Computed values

| Crystal | Symmetry | Theory | Reflectivity at 450 nm [%] | Reflectivity at 550 nm [%] | Reflectivity at 633 nm [%] | Reflectivity at 650 nm [%] |
|---|---|---|---|---|---|---|
| Dy1 Ir2 Si2 | P4/nmm | r2SCAN meta-GGA | 45 | 48 | 53 | 53 |
| Sr<sub>2</sub>Pt<sub>3</sub>Zn<sub>4</sub>Ga | P-4m2, tetragonal | r2SCAN meta-GGA | 53 | 63 | 66 | 66 |
| VRu<sub>2</sub>Be | P4/mmm, tetragonal | r2SCAN meta-GGA | 63 | 60 | 58 | 58 |
| ordered Sc<sub>2</sub>Ga<sub>2.5</sub>Al<sub>0.5</sub> | P4/m, tetragonal | r2SCAN meta-GGA | 51 | 53 | 52 | 52 |
| PdAu<sub>2</sub>Sn<sub>2</sub> | C2/c, monoclinic | r2SCAN meta-GGA | 66 | 71 | 70 | 70 |
| MgZn3Ga | P21/m | r2SCAN meta-GGA | 79 | 76 | 73 | 74 |
| IrSi2 | Cmce | r2SCAN meta-GGA | 31 | 39 | 46 | 46 |
| Fe<sub>6</sub>NiIr | P4/mmm, tetragonal | r2SCAN meta-GGA | 51 | 60 | 61 | 61 |
| HfTi<sub>2</sub>InN | P4/mmm, tetragonal | r2SCAN meta-GGA | 52 | 54 | 43 | 43 |
| Zr2CO | C2/c | r2SCAN meta-GGA | 43 | 67 | 73 | 73 |
| AgPdSe<sub>2</sub> | R3m, rhombohedral | r2SCAN meta-GGA | 51 | 48 | 47 | 48 |
| Y<sub>2</sub>HfCu<sub>4</sub>Ge<sub>4</sub> | Immm, orthorhombic | r2SCAN meta-GGA | 48 | 48 | 47 | 47 |